DFT results

| Formula | Symmetry | Theory | Remark | E$_{f}$ [eV atom⁻¹] |
|---|---|---|---|---|
| InGa3P3As | R3m | hybrid DFT (HSE06) | - | -0.43 |
| Rh$_{3}$Al intermetallic | P4/mbm, no. 127 | WC | doubtful: it includes the strain energy of another functional's geometry | -0.46 |